monoclinic ZrO2 (space group P2_1/c), carbon incorporated on the oxygen sublattice paired with calcium incorporated on the zirconium sublattice; HSE06 (remark: shallow levels aren't counted); highest stable charge: 4 e; lowest stable charge: -4 e
wurtzite AlN (space group P6_3mc), gallium incorporated on the aluminum sublattice paired with zinc incorporated on the aluminum sublattice; HSE06 (remark: shallow levels aren't counted); highest stable charge: 1 e; lowest stable charge: -1 e
zinc-blende GaAs (space group F-43m), copper incorporated on the gallium sublattice paired with silicon incorporated on the arsenic sublattice; HSE06 (remark: Cu_Ga–Si_As can rearrange into a lower defect; shallow levels aren't counted); highest stable charge: -1 e; lowest stable charge: -3 e
ZrSiO4 (space group I41/amd), F on O's site next to a vacancy of Si; HSE06 (remark: F_O–v_Si(+1) can rearrange into a lower defect; the host may rearrange around F_O–v_Si(+1); F_O–v_Si can rearrange into a lower defect; shallow levels aren't counted); highest stable charge: 1 e
wurtzite GaN (space group P6_3mc), carbon incorporated on the nitrogen sublattice paired with a nitrogen-site vacancy; HSE06 (remark: shallow levels aren't counted); highest stable charge: 2 e; lowest stable charge: 0 e
β-Si3N4, carbon incorporated on the nitrogen sublattice paired with a nitrogen-site vacancy; HSE06 (remark: shallow levels aren't counted); highest stable charge: 2 e; lowest stable charge: -3 e
4H-SiC (space group P63mc), vanadium (V, which isn't a vacancy) on Si's site next to a vacancy of C; HSE06 (remark: shallow levels aren't counted); highest stable charge: 2 e; lowest stable charge: -2 e
monoclinic HfO2, carbon incorporated on the oxygen sublattice paired with a fluorine interstitial defect; HSE06 (remark: C_O–F_i(+5) can rearrange into a lower defect; C_O–F_i(+5) may not be converged; C_O–F_i can rearrange into a lower defect; shallow levels aren't counted); highest stable charge: 5 e
monoclinic Ga2O3, silicon incorporated on the gallium sublattice paired with titanium incorporated on the gallium sublattice; HSE06 (remark: shallow levels aren't counted); highest stable charge: 2 e; lowest stable charge: 1 e
Si2N2O (space group Cmc2_1), oxygen on the nitrogen site paired with a nitrogen-site vacancy; HSE06 (remark: shallow levels aren't counted); highest stable charge: 2 e; lowest stable charge: -2 e
ZnTe (space group F-43m), P on Te's site next to P on Te's site; HSE06 (remark: shallow levels aren't counted); highest stable charge: 1 e; lowest stable charge: -2 e
zinc-blende CdTe, indium incorporated on the cadmium sublattice paired with a hydrogen interstitial defect; HSE06 (remark: shallow levels aren't counted); highest stable charge: 2 e; lowest stable charge: 0 e
cassiterite (SnO2), fluorine incorporated on the oxygen sublattice paired with indium incorporated on the tin sublattice; HSE06 (remark: shallow levels aren't counted); highest stable charge: 1 e; lowest stable charge: 0 e
MgO (space group Fm-3m), gallium incorporated on the magnesium sublattice paired with a hydrogen interstitial defect; HSE06 (remark: shallow levels aren't counted); highest stable charge: 2 e; lowest stable charge: -2 e
zinc-blende InP (space group F-43m), zinc incorporated on the indium sublattice paired with zinc incorporated on the indium sublattice; HSE06 (remark: the host may rearrange around Zn_In–Zn_In(0); shallow levels aren't counted); highest stable charge: 0 e
diamond cubic Si, substitutional gold impurity paired with a substitutional indium impurity; HSE06 (remark: shallow levels aren't counted); highest stable charge: 1 e; lowest stable charge: -2 e